Simulation summary

At the DFT (r2SCAN) level, wolframite InO4Ta shows a Frohlich coupling (hole) of 3.3 and a Frohlich coupling (electron) of 2.4.